Calculated properties

| Compound | Space group | Theory | Result |
|---|---|---|---|
| Y8Sc18AlN27 | #156 | r²SCANh | unit cell volume (Z = 1) 661.0 Å³ |
| MgGa2SnAs4 | #121 | PBE0 | unit cell volume (16 atoms) 402.4 Å³; volume per atom 25.15 Å³ |
| Ca3Fe7O13 | #8 | r²SCAN+U | volume of the unit cell 714.4 Å³; number of formula units Z 2 |
| TiVGe2Si2 | #5 | PET-OMat-S (machine-learned potential) | volume of the unit cell 173.5 Å³; number of formula units Z 2 |
| Sc5GaGe2 | #140 | DFT-r2SCAN | unit-cell volume 655.7 Å³; number of atoms in the cell 32 |
| KFeF6 | #148 | MS1 | unit-cell volume (hexagonal axes) 344.2 Å³; number of formula units Z 3 |
| CoGe4 | #68 | DFT-PBEsol | unit cell volume 316.5 Å³; number of formula units Z 4; volume per atom 15.82 Å³ |
| Ni8Al2P | #71 | DFT-r2SCAN | cell volume 246.3 Å³; number of formula units Z 2 |
| WOsGe | #216 | DFT-PBE | unit cell volume 210.2 Å³; number of formula units Z 4 |
| Ni4Sn5Ge3 | P-43m | rMS-RPBEl | volume of the conventional unit cell 220.7 Å³; number of atoms in the cell 12; volume per atom 18.39 Å³ |
| CuZn2 | #164 | r²SCAN+rVV10 | unit cell volume (Z = 1) 38.16 Å³ |
| TaNbP2 | #25 | DFT-PBE | unit cell volume 63.87 Å³; number of formula units Z 1 |
| NaYb2TaO6 | #31 | DFT-r2SCAN | conventional cell volume (Z = 2) 269.8 Å³ |
| Sc2AuZnSi2 | #187 | DFT-PBEsol | volume of the conventional unit cell (6 atoms) 100.9 Å³; volume per atom 16.81 Å³ |
| Rb2In4IClBr4 | #65 | mBEEF | unit-cell volume 981.9 Å³; number of formula units Z 2 |
| LaGa6Al | #123 | PET-MAD-S 1.6 (machine-learned potential) | unit-cell volume (Z = 1) 158.2 Å³; volume per atom 19.78 Å³ |